Computed values

Within r2SCAN+rVV10, ThCeN2 [R-3m] is found to have a density of 9.86 g/cm³, an energy above competing phases of 2 meV/atom, a cohesive energy of 6.86 eV/atom and a states at Fermi level of 0.58 per eV per atom.

Mo12CN9 [Imm2] (NM calculation) was studied in r2SCAN, where its density equals 9.01 g/cm³, its cohesive energy equals 5.48 eV/atom and its states at Fermi level equals 0.424 per eV per atom.